Simulation summary

| Compound | Space group | Theory | Result |
|---|---|---|---|
| tetragonal Ag₂InSn | P4/mmm | GGA-PBE | conventional cell volume 87.06 Å³; number of atoms in the cell 4 |
| orthorhombic NaSc(SeO₃)₂ | Pnma | SCAN | cell volume V 567.2 Å³; number of formula units Z 4; volume per atom 14.18 Å³ |
| 4H-BaRuO3 | P63/mmc | GGA-PBE | unit cell volume 282.6 Å³; number of formula units Z 4; volume per atom 14.13 Å³ |
| orthorhombic PbUO₄ (lead uranate) | Pbcm | HSE06+D3 | unit cell volume (Z = 4) 355.4 Å³; volume per atom 14.81 Å³ |
| monoclinic Hf₂FeCo₆ | C2/m | GGA-PBEsol | cell volume (18 atoms) 221.1 Å³ |
| tetragonal Sr₂Pd₄AuBi₃ | P-4m2 | r²SCAN+rVV10 | unit cell volume 240.3 Å³; number of formula units Z 1 |
| Co | Fm-3m | GGA-PBE | unit cell volume (4 atoms) 43.54 Å³ |
| orthorhombic Zr₄TiO₁₀ | Immm | SevenNet-l3i5 (machine-learned potential) | unit cell volume 329.5 Å³; number of formula units Z 2 |
| hexagonal NiPt | P-6m2 | PET-OMat-S (machine-learned potential) | unit cell volume 27.06 Å³; number of atoms in the cell 2 |
| ScGaGe | Cmcm | GGA-PBEsol | cell volume 212.1 Å³; number of atoms in the cell 12; volume per atom 17.67 Å³ |
| Ca4PdGe3 | Pmm2 | r²SCAN | unit cell volume 198.6 Å³; number of atoms in the cell 8 |
| triclinic C₂₄H₁₆N₈O₁₂ | P-1 | r²SCAN+rVV10 | unit-cell volume (Z = 1) 599.4 Å³ |
| BeCd3Te4 | P-43m | GGA-PBEsol | unit cell volume (Z = 1) 246.2 Å³; volume per atom 30.78 Å³ |
| Rb2Pb2AsP | R3m | GGA-PBEsol | unit cell volume (hexagonal axes) 604.1 Å³; number of atoms in the cell 18 |
| trigonal HfMoVS₆ | P312 | vdW-DF-C09 | volume of the conventional unit cell 162.2 Å³; number of atoms in the cell 9 |
| cubic CaLaAsTe | F-43m | r²SCAN+rVV10 | unit cell volume 1969 Å³; number of formula units Z 16 |
| triclinic Pd₃Ni₃Cu₂AuIn₃ | P-1 | r²SCAN | volume of the conventional unit cell (12 atoms) 175.6 Å³; volume per atom 14.63 Å³ |
| orthorhombic CsAuPbTe₂ | Cmme | r²SCAN | volume of the conventional unit cell (20 atoms) 817.8 Å³ |
| cubic ZrAg₅ | F-43m | GGA-PBE | cell volume V 453.2 Å³; number of atoms in the cell 24; volume per atom 18.88 Å³ |
| α-Rb₂Al₂O(BO₃)₂ | - | r²SCAN | unit cell volume (52 atoms) 775.3 Å³ |
| orthorhombic HgCd₂F₆ | Immm | r²SCAN+rVV10 | unit cell volume 239.0 Å³; number of atoms in the cell 18 |
| marcasite ruthenium diphosphide | - | r²SCAN | volume of the conventional unit cell 87.34 Å³; number of formula units Z 2 |
| monoclinic NaLiZnBr₄ | Pc | r²SCAN+rVV10 | cell volume (Z = 2) 414.5 Å³; volume per atom 29.61 Å³ |
| tetragonal V₅RuGa₂ | P-4m2 | HSEsol | unit cell volume 102.6 Å³; number of atoms in the cell 8; volume per atom 12.83 Å³ |